| Formula | Space group | Case | Functional | Result |
|---|---|---|---|---|
| tetragonal CrMnAl₂ | #99 | - | r2SCAN | interband ε_2 at 0.5 eV 31; interband ε_2 at 0.75 eV 24; interband ε_2 at 1 eV 25; interband ε_2 at 1.25 eV 24; interband ε_2 at 1.5 eV 28; interband ε_2 at 2 eV 22 |
| Ga2B2P3Sb | R3m | +1.5% biaxial strain in the (0001) plane | HSE06 | unit-cell edge length a 3.712 angstrom; unit cell dimension c 36.05 angstrom; density 4.352 g/cc; average nearest-neighbor distance 2.127 angstrom; minimum first-shell distance around Ga 2.310 angstrom; distance from Ga to its farthest first-shell neighbor 2.349 angstrom |
| monoclinic Li₅PO₅ | #12 | - | r2SCAN | enthalpy of formation -2.20 eV atom⁻¹ |
| P6322 Ni3N(10-11) on Fmmm Rb2P3(111) | - | - | r2SCAN+rVV10 | shortest film–substrate distance 2.07 angstrom; dipole-induced potential shift at the interface 2.76 eV |
| Mn3NiP2 | Pmc21 | - | r2SCAN | free-carrier plasma frequency 1.48 eV; rms band velocity at the Fermi level 2.63 ×10⁵ m/s; product of electrical resistivity ρ and carrier mean free path λ 61.9 ×10⁻¹⁶ Ω m²; minimum unscreened plasma frequency 0.78 eV; largest principal value of ω_p 1.84 eV; electrical resistivity times electron mean free path (ρ·λ) for transport along the best axis 42.2 ×10⁻¹⁶ Ω m² |
| hexagonal RuCo₅Cu₂ | #187 | - | GAM | mean density of states in a window of roughly ±0.2 eV centred on E_F 0.941 states/eV per atom; near-E_F spin polarization -54.86 %; highest spin magnetic moment among all atomic sites 1.798 μ_B |
| orthorhombic CaW₂O₂(PO₄)₂ | #70 | - | r2SCAN+U | average spin splitting within 1 eV below the valence band maximum 0.600 eV; average spin splitting within 1 eV above the conduction band minimum 0.26 eV; energy difference E_non-AM − E_AM between the most stable non-altermagnetic and altermagnetic orders 1.4 meV per magnetic atom |
| tetragonal Y₂Pd₃AuGa₄ | #115 | - | r2SCAN | minimum palladium–gallium bond distance d_min 2.42 angstrom; minimum gold–gallium bond distance d_min 2.55 angstrom; minimum yttrium–palladium bond distance d_min 3.20 angstrom |
| monoclinic CuFeAsO₆ | #15 | - | r2SCAN+U | √⟨u_a²⟩ of As at 298 K 0.060 angstrom; r.m.s. amplitude of vibration of arsenic parallel to the b axis at 298 K 0.056 angstrom; root-mean-square displacement of arsenic along the c axis at 298 K 0.067 angstrom; √⟨u_a²⟩ of O at 298 K 0.075 angstrom; r.m.s. amplitude of vibration of oxygen parallel to the b axis at 298 K 0.070 angstrom; root-mean-square displacement of oxygen along the c axis at 298 K 0.076 angstrom |
| orthorhombic Pd₂Ag₅Al | #55 | - | r2SCAN | enthalpy of formation -0.21 eV atom⁻¹ |
| trigonal Mg₄Sb₂O₉(101̄0) surface | #165 | - | r2SCAN+rVV10 | E_vac − E_VBM 6.24 eV |
| triclinic ZnGa₂STe₂Se | #1 | - | r2SCAN | lowest optical phonon frequency at Γ (imaginary shown as negative) 67.25 cm^-1; average ε_∞ 7.577; long-wavelength index of refraction (isotropic average) 2.753 |